DFT results

karrooite (MgTi2O5) in Cmcm by rigid-ion Morse (force field) → unit cell volume 372.9 Å³, number of atoms in the cell 32